Simulation summary

| Formula | Symmetry | System | Method | Remark | Calculated energy band gap [eV] |
|---|---|---|---|---|---|
| trigonal MnSnCl₆ (manganese tin chloride) | P312, #149 | in the unit cell of MgSnCl₆ | PBEsol+DMFT | - | 1.94 |
| WMo2Ga8 | C2/m | - | DFT-r2SCAN | - | 0.00 |
| ZrPdSb2 | P4/nmm | - | DFT-HSE06 | - | 0.00 |
| trigonal RbNaZn₂Bi₂ intermetallic | P3̄m1, #164 | - | TASK | doubtful: so small a gap may close between the k-points | 0.07 |
| triclinic Ir₄P₃N₅ | P1, #1 | - | DFT (LDA) | - | 0.36 |
| tetragonal K₂MgH₄ (potassium magnesium hydride) | I4/mmm, #139 | - | GW (G0W0@PBEsol) | - | 5.69 |
| tetragonal CsLiCdTe₂ (cesium lithium cadmium telluride) | I4̄m2, #119 | (100) surface plane, 9.2 Å thick film | DFT-r2SCAN | - | 2.31 |
| rhombohedral Zr₂NbMoC₃ (zirconium niobium molybdenum carbide) | R3m, #160 | - | DFT-HSE06 | - | 0.00 |